First-principles data

rev-vdW-DF2 predicts that monoclinic HfPdTe4 in P2/m has a unit-cell volume of 166.6 Å³ and a number of formula units Z of 1.

SevenNet-0 (machine-learned potential) predicts that monoclinic Co3SiGe3 in Cm has a cell volume V of 193.2 Å³ and a number of formula units Z of 2.

HSE06 hybrid DFT predicts that trigonal CrMo3C2N2 in P3m1 has a unit cell volume (8 atoms) of 75.50 Å³.

r2SCAN+rVV10 gives Sn2SeS in Pm a conventional cell volume of 102.1 Å³ and a number of atoms in the cell of 4.

DFT (PBEsol) predicts that Heusler Ni2HfAl has a unit-cell volume of 218.2 Å³ and a number of atoms in the cell of 16.

r2SCAN meta-GGA gives rhombohedral Ta6CSb in R-3 a unit cell volume (hexagonal axes, 24 atoms) of 406.9 Å³.

PET-OMAD-S (machine-learned potential) predicts that monoclinic Ga2Ge in C2/m (remark: doubtful: the cells may differ in a second way, such as a distortion that only some of them made, so their differences needn't come from the stated change) has a cell volume V of 108.0 Å³ and a number of formula units Z of 2.

DFT (PBEsol) gives CdS2O7 in P-1 a volume of the unit cell of 313.6 Å³ and a number of atoms in the cell of 20.